Calculated properties

crystal	symmetry	functional	result
MoN$_{2}$Zn	P6$_{3}$mc	DFT-PBEsol	unit cell volume (8 atoms) 82.83 Å³
BiNd$_{2}$O$_{2}$	I4/mmm	MACE-MPA-0 (machine-learned potential)	conventional cell volume (10 atoms) 226.8 Å³